DFT results

Crystal & Space group & Method & Result \\
\hline
melilite-type Ba$_{2}$MgGe$_{2}$O$_{7}$ & - & r²SCAN & percent change of axes for 1 percent of volume (a) 0.32; percent change of axes for 1 percent of volume (c) 0.36 \\
CaMgSe$_{2}$ & P4/mmm, tetragonal & PET-OMAD-S+D3(BJ) (machine-learned potential) & volume 22.0 Å³ per atom \\